Compound, Symmetry, Theory, Result
tetragonal CoNiCd2, "P4/mmm, #123", GGA-PBEsol, conventional cell volume 57.78 Å³; number of atoms in the cell 4
cubic zinc(II) sulfide, -, GGA-PBE, conventional cell volume 160.7 Å³; number of atoms in the cell 8; volume per atom 20.08 Å³
trigonal TiTa2SiC4, "P3m1, #156", r²SCAN, conventional cell volume (8 atoms) 102.8 Å³; volume per atom 12.85 Å³
L12 trinickel silicide, -, HSE, conventional cell volume (Z = 1) 41.52 Å³; volume per atom 10.38 Å³
orthorhombic Cr3Ni3Pd, "Pbcm, #57", r²SCAN, conventional cell volume 684.3 Å³; number of formula units Z 8
orthorhombic TaNbPd10Ag4, "Cmmm, #65", GGA-PBEsol, conventional cell volume 488.9 Å³; number of formula units Z 2; volume per atom 15.28 Å³
chalcopyrite CuGaTe2, I-42d, r2SCAN+SOC, conventional cell volume (Z = 4) 437.8 Å³; volume per atom 27.36 Å³
AlB2-type HfB2, P6/mmm, GGA-PBE, conventional cell volume (3 atoms) 29.91 Å³
tetragonal CsMnSe2, "I-42d, #122", r²SCAN, conventional cell volume (Z = 4) 524.0 Å³
orthorhombic lead palladium oxide, "Imma, #74", HSE, conventional cell volume (Z = 4) 243.5 Å³
tetragonal Mo5Mn3, "P4/mmm, #123", PET-OMat-S (machine-learned potential), conventional cell volume 112.9 Å³; number of formula units Z 1
monoclinic Al4GeO8, "C2/m, #12", r²SCAN, conventional cell volume (26 atoms) 256.9 Å³